First-principles data

Q: What does r2SCAN+rVV10 give for hexagonal chromium aluminum carbide (0001)/cubic TbHg(111)?
A: The work of interfacial separation is 2.92 J m⁻², the shortest film–substrate distance is 2.62 Å and the contact potential difference Φ(film) − Φ(substrate) is 0.77 eV.

Q: What does r2SCAN+rVV10 give for an osmium(0001)/niobium monoxide-type niobium monoxide (110) stack?
A: The work of separation (WoS) is 3.94 J m⁻², the min(W_sep, 2γ_metal) is 3.94 J m⁻², the wetting angle is 85 deg and the interfacial distance is 1.96 Å.